DFT results

We ran MS-PBEl on gallium aluminum nitride (Ga2AlN3) (P3m1) and found that its conventional cell volume is 67.03 Å³ and its number of atoms in the cell is 6.